Simulation summary

| compound | symmetry | theory | result |
|---|---|---|---|
| hexagonal CaMg$_{14}$Zr | P-6m2, no. 187 | r²SCAN | unscreened Drude ħω_p 3.55 eV; lowest principal unscreened plasma frequency 3.11 eV; lowest-energy plasmon 11.10 eV; plasmonic quality factor −ε$_1$/ε$_2$ at 633 nm 1.2; absorptance averaged over the solar spectrum in the opaque limit 22 %; luminous transmittance of a 10 nm thick film 24 % |
| tetragonal CaRuBN | P4/nmm, no. 129 | r²SCAN | unscreened Drude ħω_p 5.23 eV; lowest principal unscreened plasma frequency 0.91 eV; lowest-energy plasmon 12.49 eV; plasmonic quality factor −ε$_1$/ε$_2$ at 633 nm 0.10; absorptance averaged over the solar spectrum in the opaque limit 39 % |
| orthorhombic BaMgInAl$_2$ | Imm2, no. 44 | r²SCAN | unscreened Drude ħω_p 3.83 eV; lowest principal unscreened plasma frequency 2.67 eV; lowest-energy plasmon 11.14 eV; absorptance averaged over the solar spectrum in the opaque limit 43 %; luminous transmittance of a 10 nm thick film 20 %; width of the energy range where the principal components of Re ε differ in sign 0.00 eV |
| ScZn2In | Amm2 | r²SCAN | unscreened Drude ħω_p 4.63 eV; lowest principal unscreened plasma frequency 3.96 eV; lowest-energy plasmon 13.01 eV; plasmonic quality factor −ε$_1$/ε$_2$ at 633 nm 0.16; absorptance averaged over the solar spectrum in the opaque limit 39 %; luminous transmittance of a 10 nm thick film 23 % |
| orthorhombic CaIrIn$_4$ | Pmma, no. 51 | r²SCAN | unscreened Drude ħω_p 3.53 eV; lowest principal unscreened plasma frequency 3.00 eV; lowest-energy plasmon 12.60 eV; absorptance averaged over the solar spectrum in the opaque limit 43 %; luminous transmittance of a 10 nm thick film 13 %; width of the energy range where the principal components of Re ε differ in sign 0.00 eV |
| tetragonal La$_{12}$YAl$_3$ | P4/mmm, no. 123 | r²SCAN | unscreened Drude ħω_p 2.89 eV; lowest principal unscreened plasma frequency 2.62 eV; lowest-energy plasmon 9.94 eV; plasmonic quality factor −ε$_1$/ε$_2$ at 633 nm 0.57; absorptance averaged over the solar spectrum in the opaque limit 31 %; luminous transmittance of a 10 nm thick film 19 % |
| BaSrPd4In2 | P-6m2 | r²SCAN | unscreened Drude ħω_p 5.12 eV; lowest principal unscreened plasma frequency 2.84 eV; lowest-energy plasmon 9.19 eV; plasmonic quality factor −ε$_1$/ε$_2$ at 633 nm 0.47; absorptance averaged over the solar spectrum in the opaque limit 38 %; luminous transmittance of a 10 nm thick film 49 % |
| ErAl3 | Pm-3m | r²SCAN | unscreened Drude ħω_p 6.10 eV; lowest-energy plasmon 15.33 eV; absorptance averaged over the solar spectrum in the opaque limit 40 %; luminous transmittance of a 10 nm thick film 12 %; avg. Im ε$_{inter}$ for λ from 800 to 2500 nm 11 |
| hexagonal Mn$_4$AlGeC$_2$ | P-6m2, no. 187 | r²SCAN | unscreened Drude ħω_p 2.84 eV; lowest principal unscreened plasma frequency 2.25 eV; lowest-energy plasmon 13.61 eV; absorptance averaged over the solar spectrum in the opaque limit 46 %; luminous transmittance of a 10 nm thick film 20 %; width of the energy range where the principal components of Re ε differ in sign 0.00 eV |
| orthorhombic Ca$_2$Ag$_2$In | Immm, no. 71 | r²SCAN | unscreened Drude ħω_p 4.32 eV; lowest principal unscreened plasma frequency 3.11 eV; lowest-energy plasmon 3.30 eV; width Δ(ħω) of the transparency band above the plasmon 0.00 eV; plasmonic quality factor −ε$_1$/ε$_2$ at 633 nm 1.3; absorptance averaged over the solar spectrum in the opaque limit 28 % |
| orthorhombic Ta$_3$B$_4$ | Immm, no. 71 | r²SCAN | unscreened Drude ħω_p 6.13 eV; lowest principal unscreened plasma frequency 5.69 eV; lowest-energy plasmon 23.73 eV; plasmonic quality factor −ε$_1$/ε$_2$ at 633 nm 0.16; absorptance averaged over the solar spectrum in the opaque limit 38 %; luminous transmittance of a 10 nm thick film 26 % |
| hR24-tungsten triboride | R-3m, no. 166 | r²SCAN | unscreened Drude ħω_p 3.24 eV; lowest principal unscreened plasma frequency 3.15 eV; absorptance averaged over the solar spectrum in the opaque limit 55 %; luminous transmittance of a 10 nm thick film 31 %; width of the energy range where the principal components of Re ε differ in sign 0.00 eV; avg. Im ε$_{inter}$ for λ from 800 to 2500 nm 15 |
| La3PtIn11 | P4/mmm | r²SCAN | unscreened Drude ħω_p 4.42 eV; lowest principal unscreened plasma frequency 2.87 eV; lowest-energy plasmon 11.85 eV; plasmonic quality factor −ε$_1$/ε$_2$ at 633 nm 0.59; absorptance averaged over the solar spectrum in the opaque limit 31 %; luminous transmittance of a 10 nm thick film 21 % |
| orthorhombic BaNi$_2$Ga$_2$ | Fddd, no. 70 | r²SCAN | unscreened Drude ħω_p 3.43 eV; lowest principal unscreened plasma frequency 3.37 eV; lowest-energy plasmon 11.44 eV; plasmonic quality factor −ε$_1$/ε$_2$ at 633 nm 0.50; absorptance averaged over the solar spectrum in the opaque limit 42 %; luminous transmittance of a 10 nm thick film 42 % |
| LaMg11Zn | C2/m | r²SCAN | unscreened Drude ħω_p 4.23 eV; lowest principal unscreened plasma frequency 3.46 eV; lowest-energy plasmon 11.01 eV; plasmonic quality factor −ε$_1$/ε$_2$ at 633 nm 1.1; absorptance averaged over the solar spectrum in the opaque limit 24 %; luminous transmittance of a 10 nm thick film 21 % |
| LaNiC2 | Cc | r²SCAN | unscreened Drude ħω_p 2.25 eV; lowest principal unscreened plasma frequency 1.89 eV; lowest-energy plasmon 13.42 eV; absorptance averaged over the solar spectrum in the opaque limit 58 %; luminous transmittance of a 10 nm thick film 31 %; width of the energy range where the principal components of Re ε differ in sign 0.00 eV |
| cubic Ba$_2$Sr$_6$IrPt | Fm-3m, no. 225 | r²SCAN | unscreened Drude ħω_p 2.58 eV; lowest-energy plasmon 5.58 eV; plasmonic quality factor −ε$_1$/ε$_2$ at 633 nm 0.00; absorptance averaged over the solar spectrum in the opaque limit 49 %; luminous transmittance of a 10 nm thick film 36 %; avg. Im ε$_{inter}$ for λ from 800 to 2500 nm 21 |
| tetragonal ScFeRu$_2$C | P4/mmm, no. 123 | r²SCAN | unscreened Drude ħω_p 2.88 eV; lowest principal unscreened plasma frequency 2.39 eV; lowest-energy plasmon 15.01 eV; absorptance averaged over the solar spectrum in the opaque limit 47 %; luminous transmittance of a 10 nm thick film 18 %; width of the energy range where the principal components of Re ε differ in sign 0.00 eV |
| hexagonal Cr$_2$AsSe | P-6m2, no. 187 | r²SCAN | unscreened Drude ħω_p 2.62 eV; lowest principal unscreened plasma frequency 2.36 eV; lowest-energy plasmon 19.39 eV; absorptance averaged over the solar spectrum in the opaque limit 59 %; luminous transmittance of a 10 nm thick film 41 %; width of the energy range where the principal components of Re ε differ in sign 0.00 eV |
| monoclinic Sc$_6$TeSe$_5$ | C2/m, no. 12 | r²SCAN | unscreened Drude ħω_p 3.52 eV; lowest principal unscreened plasma frequency 2.72 eV; lowest-energy plasmon 2.37 eV; width Δ(ħω) of the transparency band above the plasmon 0.00 eV; plasmonic quality factor −ε$_1$/ε$_2$ at 633 nm 0.97; absorptance averaged over the solar spectrum in the opaque limit 45 % |
| La4PtGa12 | Im-3m | r²SCAN | unscreened Drude ħω_p 3.65 eV; lowest-energy plasmon 13.61 eV; plasmonic quality factor −ε$_1$/ε$_2$ at 633 nm 0.27; absorptance averaged over the solar spectrum in the opaque limit 33 %; luminous transmittance of a 10 nm thick film 15 %; avg. Im ε$_{inter}$ for λ from 800 to 2500 nm 52 |
| orthorhombic YPd$_5$Al$_7$ | Imm2, no. 44 | r²SCAN | unscreened Drude ħω_p 3.18 eV; lowest principal unscreened plasma frequency 2.46 eV; lowest-energy plasmon 15.52 eV; plasmonic quality factor −ε$_1$/ε$_2$ at 633 nm 0.39; absorptance averaged over the solar spectrum in the opaque limit 38 %; luminous transmittance of a 10 nm thick film 31 % |
| tetragonal Ba$_2$Ag$_4$Zn$_3$Al | P-4m2, no. 115 | r²SCAN | unscreened Drude ħω_p 3.97 eV; lowest principal unscreened plasma frequency 3.37 eV; lowest-energy plasmon 8.45 eV; plasmonic quality factor −ε$_1$/ε$_2$ at 633 nm 0.77; absorptance averaged over the solar spectrum in the opaque limit 28 %; luminous transmittance of a 10 nm thick film 30 % |
| tetragonal CaZrIr$_2$ | P4/mmm, no. 123 | r²SCAN | unscreened Drude ħω_p 5.28 eV; lowest principal unscreened plasma frequency 4.95 eV; lowest-energy plasmon 12.34 eV; plasmonic quality factor −ε$_1$/ε$_2$ at 633 nm 0.37; absorptance averaged over the solar spectrum in the opaque limit 40 %; luminous transmittance of a 10 nm thick film 36 % |
| SrPd3Ag9 | C2/m | r²SCAN | unscreened Drude ħω_p 5.34 eV; lowest principal unscreened plasma frequency 5.21 eV; lowest-energy plasmon 7.05 eV; plasmonic quality factor −ε$_1$/ε$_2$ at 633 nm 0.87; absorptance averaged over the solar spectrum in the opaque limit 31 %; luminous transmittance of a 10 nm thick film 41 % |
| hexagonal ScRh$_6$SiAs$_3$ | P-6m2, no. 187 | r²SCAN | unscreened Drude ħω_p 2.95 eV; lowest principal unscreened plasma frequency 2.74 eV; lowest-energy plasmon 21.30 eV; absorptance averaged over the solar spectrum in the opaque limit 47 %; luminous transmittance of a 10 nm thick film 23 %; width of the energy range where the principal components of Re ε differ in sign 0.00 eV |
| rhombohedral MgAg$_5$ | R32, no. 155 | r²SCAN | unscreened Drude ħω_p 8.18 eV; lowest principal unscreened plasma frequency 8.04 eV; lowest-energy plasmon 7.31 eV; plasmonic quality factor −ε$_1$/ε$_2$ at 633 nm 4.4; absorptance averaged over the solar spectrum in the opaque limit 11 %; luminous transmittance of a 10 nm thick film 44 % |
| cubic LaYAgIn | F-43m, no. 216 | r²SCAN | unscreened Drude ħω_p 2.22 eV; lowest-energy plasmon 11.41 eV; absorptance averaged over the solar spectrum in the opaque limit 45 %; luminous transmittance of a 10 nm thick film 28 %; avg. Im ε$_{inter}$ for λ from 800 to 2500 nm 35 |
| hexagonal ScNbSnC | P-6m2, no. 187 | r²SCAN | unscreened Drude ħω_p 3.66 eV; lowest principal unscreened plasma frequency 1.47 eV; lowest-energy plasmon 16.07 eV; absorptance averaged over the solar spectrum in the opaque limit 45 %; luminous transmittance of a 10 nm thick film 26 %; width of the energy range where the principal components of Re ε differ in sign 0.00 eV |
| CaPt2AlSn | P4/nmm | r²SCAN | unscreened Drude ħω_p 4.53 eV; lowest principal unscreened plasma frequency 3.42 eV; lowest-energy plasmon 14.18 eV; plasmonic quality factor −ε$_1$/ε$_2$ at 633 nm 1.1; absorptance averaged over the solar spectrum in the opaque limit 34 %; luminous transmittance of a 10 nm thick film 44 % |
| La2CoPtC | P4/mmm | r²SCAN | unscreened Drude ħω_p 3.72 eV; lowest-energy plasmon 7.70 eV; plasmonic quality factor −ε$_1$/ε$_2$ at 633 nm 0.04; absorptance averaged over the solar spectrum in the opaque limit 49 %; luminous transmittance of a 10 nm thick film 28 %; avg. Im ε$_{inter}$ for λ from 800 to 2500 nm 21 |
| tetragonal AlPdBaSi2 | I-4m2, tetragonal | r²SCAN | unscreened Drude ħω_p 4.12 eV; lowest principal unscreened plasma frequency 3.11 eV; lowest-energy plasmon 12.84 eV; absorptance averaged over the solar spectrum in the opaque limit 49 %; luminous transmittance of a 10 nm thick film 24 %; width of the energy range where the principal components of Re ε differ in sign 0.00 eV |